First-principles data

Compound & Space group & Method & Remark & Result \\
\hline
LaPrNi4In2 & C2/m & MACE-MPA-0 (machine-learned potential) & - & unit cell volume (32 atoms) 619.8 Å³ \\
Hf$_3$ZnN & Pm$\bar{3}$m, cubic & revTPSS & - & volume of the conventional unit cell 82.00 Å³; number of atoms in the cell 5 \\
As2GaAlN4 & P3m1 & PBE & - & cell volume V 120.8 Å³; number of formula units Z 1 \\
O1-NiO$_2$ & - & LDA+U & doubtful: it relaxed to a cell whose proportions differ from the given one's by over 8% & volume of the unit cell (3 atoms) 26.93 Å³ \\
ScO(HCO$_2$) & Pmm2, orthorhombic & r2SCAN & - & volume of the conventional unit cell 69.42 Å³; number of atoms in the cell 6; volume per atom 11.57 Å³ \\
As$_2$S$_3$ & P2$_1$, monoclinic & r2SCAN+rVV10 & - & cell volume V (10 atoms) 249.7 Å³ \\
CsLu$_7$S$_{11}$ & Cmce, orthorhombic & vdW-DF2 & - & conventional cell volume 4089 Å³; number of formula units Z 8 \\
SrNb$_2$O$_6$ & Pmm2, orthorhombic & r2SCAN & - & volume of the conventional unit cell 124.2 Å³; number of formula units Z 1 \\
Au$_2$Ag$_3$Cu$_3$ & P4mm, tetragonal & PET-MAD-S 1.6 (machine-learned potential) & - & unit cell volume (Z = 1) 122.2 Å³; volume per atom 15.28 Å³ \\
TiMg & Pm$\bar{3}$m, cubic & PBEsol & - & unit cell volume (Z = 1) 36.75 Å³ \\
CoFe$_3$Rh$_8$O$_{16}$ & Cm, monoclinic & r2SCAN+U & - & unit cell volume 625.5 Å³; number of formula units Z 2 \\
FrRa2Nb3O10 & P4/mmm & r2SCAN & - & volume of the unit cell (Z = 1) 259.5 Å³; volume per atom 16.22 Å³ \\
Mn$_3$PtAs & P$\bar{4}$m2, tetragonal & HSE06 & - & unit-cell volume (5 atoms) 104.8 Å³; volume per atom 20.96 Å³ \\
Ba2ScRuO6 & No. 225 & MACE-MPA-0 (machine-learned potential) & not the ground state & unit cell volume (Z = 4) 557.5 Å³ \\
MgHg$_3$Se$_2$Te$_2$ & Cmm2, orthorhombic & r2SCAN & - & unit cell volume 508.6 Å³; number of formula units Z 2 \\
Ni$_{12}$CuZn$_3$ & P4/mmm, tetragonal & r2SCAN & - & cell volume V 174.9 Å³; number of atoms in the cell 16; volume per atom 10.93 Å³ \\
CaTiN$_2$ & R$\bar{3}$m, rhombohedral & PET-OMAD-S (machine-learned potential) & - & volume of the conventional unit cell (hexagonal axes) 135.4 Å³; number of formula units Z 3 \\
NiZn$_8$ & I4/mmm, tetragonal & HSE03 & - & unit cell volume (18 atoms) 251.9 Å³ \\
InGa$_5$Sb$_6$ & P3m1, trigonal & revPBE0 & - & cell volume V 363.5 Å³; number of formula units Z 1; volume per atom 30.29 Å³ \\
Sc$_2$TaMn$_3$ & P4/mmm, tetragonal & PBEsol & - & unit cell volume 90.40 Å³; number of atoms in the cell 6 \\
CsY$_2$Br$_7$ & Cmmm, orthorhombic & r2SCAN & - & cell volume (20 atoms) 727.8 Å³; volume per atom 36.39 Å³ \\
Sr2TiPtO6 & I4/m & LDA & - & unit-cell volume (20 atoms) 232.1 Å³ \\
Hg$_4$SSe$_3$ & Amm2, orthorhombic & SCAN+rVV10 & - & unit cell volume (16 atoms) 447.7 Å³ \\
CaPbPI & Pmm2, orthorhombic & vdW-DF-cx & - & cell volume V (4 atoms) 160.6 Å³ \\
Ag2TaSbO6 & Imma & r2SCAN+rVV10 & - & volume of the conventional unit cell (40 atoms) 550.4 Å³ \\
LiEuOSe & P4/nmm, tetragonal & r2SCAN & - & unit-cell volume 142.0 Å³; number of formula units Z 2 \\
barium tin fluoride (BaSnF6) & P2/m, monoclinic & PBE & - & unit cell volume (Z = 1) 135.1 Å³ \\
Ba$_2$SnGe & Amm2, orthorhombic & PBEsol+D3(BJ) & - & volume of the conventional unit cell 267.5 Å³; number of formula units Z 2 \\
zinc-blende AlP & - & PET-MAD-S 1.6 (machine-learned potential) & - & cell volume 164.2 Å³; number of formula units Z 4 \\
Mo2CuZn2Ge & C2/m & r2SCAN & - & unit cell volume (12 atoms) 163.1 Å³; volume per atom 13.59 Å³ \\
HfZrNbN3 & P3m1 & PBE & - & volume of the conventional unit cell (6 atoms) 69.46 Å³ \\
LaO & P$\bar{3}$m1, trigonal & r2SCAN+rVV10 & - & unit-cell volume 93.28 Å³; number of formula units Z 2; volume per atom 23.32 Å³ \\